DFT results

| Crystal | Symmetry | Case | Theory | Result |
|---|---|---|---|---|
| CsWCl6 | C2/c | (10-1) surface, ending in Cl over Cl and Cl | r2SCAN+U+rVV10 | calculated surface gap 1.33 eV |
| Mg$_7$SiN$_6$ | Ibam | - | r2SCAN meta-GGA | ε$_∞$ (r2SCAN) 4.84 |
| Be2Ge2As3P | C2 | - | evGW0 from r2SCAN | minimum direct band gap (evGW0) 1.94 eV |
| Sn$_4$As$_3$S | Amm2 | - | r2SCAN meta-GGA | calculated band gap 0.00 eV |